r2SCAN meta-GGA run on Hf₅TaSi₄ (P4/m) finished: compression modulus = 162 GPa
DFT (PBEsol) run on Hf₃V₄N₇ (C2/m), lattice parameters set to Hf₃Nb₄N₇ values finished: compression modulus = 149 GPa
r2SCAN meta-GGA run on CuTi₂O₂(PO₄)₂ (P2₁/c) finished: compression modulus = 114 GPa
r2SCAN meta-GGA run on RhAu₇ (Fm3̄m) finished: compression modulus = 163 GPa
PET-OMAD-S (machine-learned potential) run on Nb₄GaC₃ (P6₃/mmc) finished: compression modulus = 201 GPa
r2SCAN meta-GGA run on Sc4AgZn2Ga (R-3m) finished: compression modulus = 85 GPa
r2SCAN meta-GGA run on KSn₂(AsO₄)₃ (R3̄c) finished: compression modulus = 100 GPa
r2SCAN meta-GGA run on MnFe₂Sn₃ (Cmmm) finished: compression modulus = 67 GPa